DFT results

Cs₂FeSnBr₆ [Immm, #71]; r2SCAN+U+rVV10; energy above hull 22 meV/atom; density 4.52 g/cm³; formation energy with spin-orbit coupling -1.345 eV/atom
LiPbWF8 [I-4]; r2SCAN+U; energy above hull 21 meV/atom; density 6.14 g/cm³
CsBi2Cl7 [Cmmm]; r2SCAN+rVV10; energy above hull 47 meV/atom; cohesive energy 2.97 eV/atom; density 4.13 g/cm³; formation energy with spin-orbit coupling -1.371 eV/atom
ordered RbMg₀.₅Zn₀.₅Cl₃ [R3̄m, #166]; r2SCAN+rVV10; energy above hull 11 meV/atom; cohesive energy 3.36 eV/atom; density 3.18 g/cm³
EuMg₂Bi₂ [P3̄m1, #164]; r2SCAN+rVV10; energy above hull 0.0 meV/atom; cohesive energy 2.95 eV/atom; density 6.67 g/cm³; formation energy with spin-orbit coupling -0.696 eV/atom
Ba₂VO₄ [P2₁/c, #14]; r2SCAN+U; energy above hull 0.0 meV/atom; density 5.33 g/cm³
K3SeF [Pm-3m]; r2SCAN+rVV10; energy above hull 0.0 meV/atom; cohesive energy 3.25 eV/atom; density 2.77 g/cm³
C₁₂H₆N₄O₂S₂ [P2₁/c, #14]; r2SCAN+rVV10; energy above hull 347 meV/atom; cohesive energy 5.26 eV/atom; density 1.74 g/cm³
TlNpBr₆ [R3̄, #148]; r2SCAN+rVV10; energy above hull 60 meV/atom; cohesive energy 3.24 eV/atom; density 5.37 g/cm³; formation energy with spin-orbit coupling -1.192 eV/atom
PbGaF₅ [C2/c, #15]; DFT (r2SCAN); energy above hull 37 meV/atom; cohesive energy 4.18 eV/atom; density 5.81 g/cm³; formation energy with spin-orbit coupling -2.690 eV/atom
Na₃US₄ [P2/c, #13]; DFT (r2SCAN); energy above hull 0.0 meV/atom; cohesive energy 4.16 eV/atom; density 3.96 g/cm³; formation energy with spin-orbit coupling -1.609 eV/atom
C₂₀H₁₄N₂O₈ [P1̄, #2]; r2SCAN+rVV10; energy above hull 295 meV/atom; cohesive energy 5.27 eV/atom; density 1.67 g/cm³
ordered Ga₀.₂₅Al₁.₇₅O₃ [R3̄, #148]; DFT (r2SCAN); energy above hull 8 meV/atom; cohesive energy 6.25 eV/atom; density 4.33 g/cm³
CdGa₄As₄S [R3m, #160]; DFT (r2SCAN); energy above hull 7 meV/atom; cohesive energy 3.20 eV/atom; density 5.17 g/cm³
AgHgF₃ [R3c, #161]; DFT (r2SCAN); energy above hull 36 meV/atom; cohesive energy 2.59 eV/atom; density 8.34 g/cm³; formation energy with spin-orbit coupling -1.384 eV/atom
La₂MgRuO₆ [R3̄, #148]; DFT (r2SCAN); energy above hull 7 meV/atom; cohesive energy 6.16 eV/atom; density 6.77 g/cm³
Na5MoO5 [C2/m]; r2SCAN+U; energy above hull 40 meV/atom; density 3.47 g/cm³
Tl₃La(BO₃)₄ [R32, #155]; DFT (r2SCAN); energy above hull 33 meV/atom; cohesive energy 5.53 eV/atom; density 6.61 g/cm³; formation energy with spin-orbit coupling -2.065 eV/atom
BaVF₄ [Cmcm, #63]; r2SCAN+U; energy above hull 21 meV/atom; density 4.81 g/cm³
LiCoAsO4 [P21/m]; r2SCAN+U; energy above hull 0.0 meV/atom; density 4.57 g/cm³
Ba₄Ir₃TaO₁₂ [R3̄m, #166]; DFT (r2SCAN); energy above hull 0.0 meV/atom; cohesive energy 5.86 eV/atom; density 9.01 g/cm³; formation energy with spin-orbit coupling -2.290 eV/atom
K₄P₂O₇ [P6₃/mmc, #194]; DFT (r2SCAN); energy above hull 23 meV/atom; cohesive energy 4.74 eV/atom; density 2.43 g/cm³; vs lab value: K4P2O7 (phase not stated): density = 2.33 g/cm³
MgSO₃ [P2₁/c, #14]; DFT (r2SCAN); energy above hull 91 meV/atom; cohesive energy 4.64 eV/atom; density 2.78 g/cm³
Na₂AgInBr₆ [R3, #146]; r2SCAN+rVV10; energy above hull 23 meV/atom; cohesive energy 2.88 eV/atom; density 4.41 g/cm³